DFT results

With r²SCAN, we obtain for SnYZn (P63/mmc) a net moment per formula unit of 0.00 μB.
With PBE, we obtain for H11K4Li2Y3 (I4mm) a net moment per formula unit of 0.00 μB.
Calculations on CsO3Pa (Pm-3m) with r2SCAN+rVV10 yield a net moment of 0.00 μB/formula unit.
Calculations on AlPoI (Pnma) with r2SCAN+rVV10 yield a net moment per formula unit of 0.00 μB.
Calculations on spinel dicobalt silicate with HSE06 (remark: the magnetic order is undecided) yield a magnetic moment per formula unit of 6.00 μB.
Calculations on GeP2TeZn2 (I-4m2) with r2SCAN+rVV10 yield a magnetic moment of 0.00 μB per formula unit.
Calculations on MgO6Pt3 (Cmmm) with r²SCAN yield a M_tot per f.u. of 0.00 μ_B.
Calculations on Cr2Cl3Br3 (R3) with rev-vdW-DF2 yield a magnetic moment of 6.0 μB per formula unit.